DFT results

wurtzite-stannite Cu$_2$ZnSiS$_4$
functional: r²SCAN
mean longitudinal polar phonon: 40 meV

Cs$_2$Tb$_6$N$_2$Te$_7$ in C2/m, monoclinic
functional: r2SCAN+rVV10 and r2SCAN
mean longitudinal polar phonon: 23 meV

Ag$_2$ZnSnS$_4$ in I$\bar{4}$2m, tetragonal
functional: r²SCAN
mean longitudinal polar phonon: 34 meV

α-PtO$_2$ in P$\bar{3}$m1, trigonal
functional: r2SCAN+rVV10 and r2SCAN
mean longitudinal polar phonon: 79 meV

Mg$_3$ZnSe$_4$ in P$\bar{4}$3m, cubic
functional: r2SCAN+rVV10 and r2SCAN
mean longitudinal polar phonon: 38 meV

RbScS$_2$ in R$\bar{3}$m, rhombohedral
functional: r²SCAN
mean longitudinal polar phonon: 40 meV

Ba$_3$WO$_6$ in P$\bar{1}$, triclinic
functional: r²SCAN
mean longitudinal polar phonon: 58 meV

MgWO4 in P2/c
functional: r²SCAN
mean longitudinal polar phonon: 83 meV

Ba$_2$LaAg$_5$S$_6$ in C2/m, monoclinic
functional: r²SCAN
mean longitudinal polar phonon: 28 meV

Hf2TiNi4Sb4 in I-42m
functional: r²SCAN
mean longitudinal polar phonon: 31 meV

β-V$_2$O$_5$ in P2$_1$/m, monoclinic
functional: r2SCAN+rVV10 and r2SCAN
mean longitudinal polar phonon: 80 meV

TlErTe$_2$ in R$\bar{3}$m, rhombohedral
functional: r2SCAN+rVV10 and r2SCAN
mean longitudinal polar phonon: 16 meV

Cd$_2$Ru(CN)$_6$ in P$\bar{3}$1m, trigonal
functional: r²SCAN
mean longitudinal polar phonon: 33 meV

Pd(O$_2$)F$_2$ in P$\bar{1}$, triclinic
functional: r2SCAN+rVV10 and r2SCAN
mean longitudinal polar phonon: 59 meV

MgCd$_2$S$_3$ in Cmc2$_1$, orthorhombic
functional: r²SCAN
mean longitudinal polar phonon: 39 meV

RbTmS$_2$ in R$\bar{3}$m, rhombohedral
functional: r2SCAN+rVV10 and r2SCAN
mean longitudinal polar phonon: 35 meV